r2SCAN run on RuMg₂La₂ (C2/c, No. 15) finished: ε2^inter(0.5 eV) = 80, ε2^inter(0.75 eV) = 46, ε2^inter(1 eV) = 32, ε2^inter(1.25 eV) = 27, ε2^inter(1.5 eV) = 21, ε2^inter(2 eV) = 19
r²SCAN+rVV10 run on La2RhTe (R-3m) finished: ε2^inter(0.5 eV) = 2.9, ε2^inter(0.75 eV) = 5.8, ε2^inter(1 eV) = 7.6, ε2^inter(1.25 eV) = 7.0, ε2^inter(1.5 eV) = 9.8, ε2^inter(2 eV) = 7.4
r2SCAN run on MnCeSi₂ (Cmcm, No. 63) finished: ε2^inter(3 eV) = 16, ε2^inter(5 eV) = 9.9
r²SCAN+rVV10 run on Ta₂CTe₂ (R3̄m, No. 166) finished: ε2^inter(3 eV) = 15, ε2^inter(5 eV) = 10
r2SCAN run on CoNb₄P (P4/mcc, No. 124) finished: ε2^inter(0.5 eV) = 87, ε2^inter(0.75 eV) = 54, ε2^inter(1 eV) = 44, ε2^inter(1.25 eV) = 37, ε2^inter(1.5 eV) = 39, ε2^inter(2 eV) = 35
r2SCAN run on PtNdSb (P6₃mc, No. 186) finished: ε2^inter(0.5 eV) = 22, ε2^inter(0.75 eV) = 6.4, ε2^inter(1 eV) = 6.6, ε2^inter(1.25 eV) = 40, ε2^inter(1.5 eV) = 30, ε2^inter(2 eV) = 19
r2SCAN run on La2AgGa (Fm-3m) finished: ε2^inter(0.5 eV) = 35, ε2^inter(0.75 eV) = 66, ε2^inter(1 eV) = 41, ε2^inter(1.25 eV) = 28, ε2^inter(1.5 eV) = 25, ε2^inter(2 eV) = 19
r2SCAN run on Ga₃MgBa₂ (Cm, No. 8) finished: ε2^inter(3 eV) = 15, ε2^inter(5 eV) = 3.9
r2SCAN run on 4H hexagonal Ag finished: ε2^inter(0.5 eV) = 0.80, ε2^inter(0.75 eV) = 1.3, ε2^inter(1 eV) = 1.7, ε2^inter(1.25 eV) = 6.1, ε2^inter(1.5 eV) = 2.4, ε2^inter(2 eV) = 1.1
r2SCAN run on AlHf₂C (R3̄m, No. 166) finished: ε2^inter(3 eV) = 15, ε2^inter(5 eV) = 6.4
r2SCAN run on Ni₃FeMo₂ (P6₃/mmc, No. 194) finished: ε2^inter(3 eV) = 25, ε2^inter(5 eV) = 7.6
r2SCAN run on Zn₃CoNb₂ (P6₃/mmc, No. 194) finished: ε2^inter(3 eV) = 15, ε2^inter(5 eV) = 5.4
r2SCAN run on Ti₆BTe₂ (P6̄2m, No. 189) finished: ε2^inter(3 eV) = 15, ε2^inter(5 eV) = 11
r2SCAN run on LaNb2Ru2 (I4/mmm) finished: ε2^inter(0.5 eV) = 44, ε2^inter(0.75 eV) = 35, ε2^inter(1 eV) = 25, ε2^inter(1.25 eV) = 24, ε2^inter(1.5 eV) = 25, ε2^inter(2 eV) = 23
r2SCAN run on Ti3MoB4 (Pm) finished: ε2^inter(3 eV) = 17, ε2^inter(5 eV) = 11
r2SCAN run on hcp Cu (P63/mmc) finished: ε2^inter(3 eV) = 7.5, ε2^inter(5 eV) = 6.0